At the r²SCAN+U shifted to the HSE06 gap level, Mg14ZnFeO16 (magnesium zinc iron oxide) (space group Pmmm, No. 47) shows a refractive index at long wavelengths of 1.76, an electronic permittivity of 3.11, a refractive index at 589 nm of 1.79, a birefringence at long wavelengths of 0.013, a birefringence at 589 nm of 0.015 and a Abbe number of 48.